Simulation summary

r²SCAN+SOC predicts that CuCr4VSe8 (space group F-43m) has an orbital moments (spins along a, Cu) of 0.008 μB, an orbital moments (spins along a, Cr) of -0.005 μB and an orbital moments (spins along a, V) of -0.032 μB. r²SCAN gives AlAg6Co (space group P4/mmm) (+0.75% equibiaxial strain in (001)) a density of states within about 0.4 eV of the Fermi level of 0.327 states/eV per atom and a largest spin moment on one atom of 1.990 μB. r²SCAN gives AlNiY4 (space group F-43m) a formation energy of -0.32 eV per atom. r²SCAN gives Ag2AlF5 (space group Immm) a mean phonon frequency (Ag) of 89 cm-1, a mean phonon frequency (Al) of 449 cm-1 and a mean phonon frequency (F) of 305 cm-1.